{"formula": "InOCl on SnS", "xc": "r2SCAN+rVV10", "binding energy [meV/Å²]": 10.8, "spacing [Å]": 3.41, "interface dipole [eV]": 0.00807}
{"formula": "1L-BiTeBr/1L-In2Se3-oct", "xc": "r2SCAN+rVV10", "binding energy [meV/Å²]": 10.7, "spacing [Å]": 3.42, "interface dipole [eV]": -0.0494}
{"formula": "1L-ZrS2/1L-ZrSSe", "xc": "r2SCAN+rVV10", "binding energy [meV/Å²]": 13.71, "spacing [Å]": 3.351, "interface dipole [eV]": 0.013}
{"formula": "1L-AlOCl/1L-WSi2N4", "xc": "r2SCAN+rVV10", "binding energy [meV/Å²]": 15.4, "spacing [Å]": 3.26, "interface dipole [eV]": -0.0278}
{"formula": "1L-LaOCl/1L-WSSe", "xc": "r2SCAN+rVV10", "binding energy [meV/Å²]": 13.3, "spacing [Å]": 3.41}
{"formula": "1L-ZrSe2/1L-GaTe", "xc": "r2SCAN+rVV10", "binding energy [meV/Å²]": 12.9, "spacing [Å]": 3.62, "interface dipole [eV]": 0.142}
{"formula": "1L-WTeSe/1L-GaSe", "xc": "r2SCAN+rVV10", "binding energy [meV/Å²]": 14.7, "spacing [Å]": 3.56, "interface dipole [eV]": 0.00970}
{"formula": "1L-BiClTe/1L-GaSe", "xc": "r2SCAN+rVV10", "binding energy [meV/Å²]": 11.46, "spacing [Å]": 3.712}
{"formula": "1L-PtTeSe/1L-PtTe2", "xc": "r2SCAN+rVV10", "remark": "unreliable, as it has next to no gap", "binding energy [meV/Å²]": 15.7, "spacing [Å]": 3.42, "interface dipole [eV]": 0.339}
{"formula": "CdBr2 on WSeS", "xc": "r2SCAN+rVV10", "binding energy [meV/Å²]": 13.0, "spacing [Å]": 3.44, "interface dipole [eV]": -0.0528}
{"formula": "1L-Cu2WS4/1L-MoSi2N4", "xc": "r2SCAN+rVV10", "binding energy [meV/Å²]": 15.54, "spacing [Å]": 3.225, "interface dipole [eV]": 0.08}
{"formula": "1L-InSe/1L-Mo0.25W0.75Te2", "xc": "r2SCAN+rVV10", "binding energy [meV/Å²]": 14.23, "spacing [Å]": 3.678, "interface dipole [eV]": 0.074}
{"formula": "TiNBr on Mo0.25W0.75Te2", "xc": "r2SCAN+rVV10", "remark": "unreliable, as it has next to no gap", "binding energy [meV/Å²]": 14.48, "spacing [Å]": 3.638, "interface dipole [eV]": 0.792}
{"formula": "MgCl2 on Bi2Te2S", "xc": "r2SCAN+rVV10", "binding energy [meV/Å²]": 10.0, "spacing [Å]": 3.59, "interface dipole [eV]": -0.104}
{"formula": "MoSe2 on Bi2Te3", "xc": "r2SCAN+rVV10", "binding energy [meV/Å²]": 15.19, "spacing [Å]": 3.57}
{"formula": "1L-MoS2/1L-MoO3", "xc": "r2SCAN+rVV10", "remark": "unreliable, as it has next to no gap", "binding energy [meV/Å²]": 11.41}
{"formula": "1L-HfNI/1L-MoSe2", "xc": "r2SCAN+rVV10", "binding energy [meV/Å²]": 16.20, "spacing [Å]": 3.721, "interface dipole [eV]": -0.085}
{"formula": "1L-arsenene/1L-PtO2", "xc": "r2SCAN+rVV10", "binding energy [meV/Å²]": 15.42, "spacing [Å]": 3.028}
{"formula": "1L-WTeS/1L-PtTe2", "xc": "r2SCAN+rVV10", "binding energy [meV/Å²]": 16.3, "spacing [Å]": 3.52, "interface dipole [eV]": 0.137}
{"formula": "1L-WS2/1L-ZrNI", "xc": "r2SCAN+rVV10", "binding energy [meV/Å²]": 16.5, "spacing [Å]": 3.62, "interface dipole [eV]": 0.0713}
{"formula": "1L-ZrSeS/1L-PtSe2", "xc": "r2SCAN+rVV10", "binding energy [meV/Å²]": 14.35, "spacing [Å]": 3.342, "interface dipole [eV]": 0.07}
{"formula": "LaOBr on PtSTe", "xc": "r2SCAN+rVV10", "binding energy [meV/Å²]": 11.5, "spacing [Å]": 3.70, "interface dipole [eV]": -0.0984}
{"formula": "1L-PbI2/1L-phosphorene", "xc": "r2SCAN+rVV10", "binding energy [meV/Å²]": 12.25, "spacing [Å]": 3.634, "interface dipole [eV]": -0.085}
{"formula": "1L-MoTeS/1L-ZrSSe", "xc": "r2SCAN+rVV10", "binding energy [meV/Å²]": 15.7, "spacing [Å]": 3.35, "interface dipole [eV]": -0.00649}
{"formula": "1L-PtTe2/1L-PtSeS", "xc": "r2SCAN+rVV10", "remark": "unreliable, as it has next to no gap", "binding energy [meV/Å²]": 15.3, "spacing [Å]": 3.45, "interface dipole [eV]": -0.319}